According to r2SCAN, SrCu3S3 (R-3, #148) has a reflectance (450 nm) of 19 %, a reflectance (550 nm) of 14 %, a reflectance (633 nm) of 14 % and a reflectance (650 nm) of 13 %.

According to r2SCAN, Ti4C3 (R-3m, #166) has a reflectance (450 nm) of 48 %, a reflectance (550 nm) of 45 %, a reflectance (633 nm) of 49 % and a reflectance (650 nm) of 49 %.

According to r2SCAN, Ag4AuZn (Amm2, #38) has a reflectance (450 nm) of 76 %, a reflectance (550 nm) of 89 %, a reflectance (633 nm) of 90 % and a reflectance (650 nm) of 90 %.

At the r2SCAN+rVV10 level, Sr3Sn2N2 (P21/m) shows a reflectance (450 nm) of 33 %, a reflectance (550 nm) of 32 %, a reflectance (633 nm) of 32 % and a reflectance (650 nm) of 31 %.

According to r2SCAN, Sc2AuS (Cmcm) has a reflectance (450 nm) of 35 %, a reflectance (550 nm) of 44 %, a reflectance (633 nm) of 52 % and a reflectance (650 nm) of 52 %.

At the r2SCAN level, BaAgGa2Al (I-4m2) shows a reflectance (450 nm) of 56 %, a reflectance (550 nm) of 57 %, a reflectance (633 nm) of 50 % and a reflectance (650 nm) of 49 %.

At the r2SCAN level, LaNiIrGa2 (P4/nmm, #129) shows a reflectance (450 nm) of 52 %, a reflectance (550 nm) of 59 %, a reflectance (633 nm) of 53 % and a reflectance (650 nm) of 51 %.

At the r2SCAN level, MgNiGe2 (P4/nmm, #129) shows a reflectance (450 nm) of 59 %, a reflectance (550 nm) of 55 %, a reflectance (633 nm) of 52 % and a reflectance (650 nm) of 52 %.